[DFT-r2SCAN] Ag2 Ru1 Sc3 (No. 123): shear modulus = 41.5 GPa, Young's modulus = 110 GPa, Poisson ratio = 0.32, density = 6.70 g/cm³, hydrostatic bulk modulus = 103 GPa, universal anisotropy index = 0.17
[DFT-HSE06] NiAl2B2 (P4/mbm): density of states within about 0.2 eV of the Fermi level = 0.195 states/eV per atom, shear modulus (Hill average) = 120.2 GPa, Young's modulus (Hill average) = 298.9 GPa, elastic constant C11 = 442.8 GPa, elastic constant C12 = 76.00 GPa, elastic constant C13 = 82.64 GPa
[r²SCAN+rVV10 shifted to the HSE06 gap] C9H10BF3N3P (P21): refractive index at 589 nm (at 40° from c) = 1.66, refractive index at 589 nm (along b) = 1.75, refractive index at 589 nm (at 44° from a) = 1.91
[DFT-r2SCAN] TiAs2O7 (C2/c), at 600 K: frequency below which heat is carried (50%) = 66 cm-1, frequency below which heat is carried (90%) = 242 cm-1
[DFT-r2SCAN] Ni1 Rh2 Se4 (No. 12): log moment slope with log volume = 2.03, hydrostatic bulk modulus = 73.3 GPa
[r²SCAN+U+rVV10 shifted to the HSE06 gap] Au1 Br8 Fe2 Tl1 (No. 2): calculated onset above band gap = 0.04 eV, onset of direct absorption at 10 per μm = 2.74 eV, direct absorption at 589 nm = 0.00 per μm, efficiency of an ideal solar cell 0.5 μm thick by direct absorption = 11.3 %
[DFT-r2SCAN] huntite-type YAl3(BO3)4, at a temperature of 600 K: lattice thermal conductivity within one 100 nm grain (a) = 4.7 W/(m K), lattice thermal conductivity within one 100 nm grain (b) = 4.7 W/(m K), lattice thermal conductivity within one 100 nm grain (c) = 4.3 W/(m K)
[DFT-r2SCAN] K3 O9 S3 Sb7 (No. 173): calculated band gap = 2.11 eV [experimental value: optical gap = 2.29 eV (cetineite, single crystal, 298 K, optical absorption threshold)]
[DFT-r2SCAN] Ca1 Ga1 Mg1 Pt1 (No. 12): width of hyperbolic range = 0.00 eV, mean interband ε2 from 800 to 2500 nm = 36
[DFT-r2SCAN] Nb8Pd (Fmmm): nearest neighbours (Nb–Nb) = 2.80 Å, nearest neighbours (Nb–Pd) = 2.83 Å
[DFT-r2SCAN] Au1 N1 V3 (No. 221): formation energy = -0.73 eV/atom
[r²SCAN with HSE06 band edges] X1-Lu2SiO5, N_O center, 4e site (0.29, 0.06, 0.3): zero phonon line (electron capture at charge 0) = 4.06 eV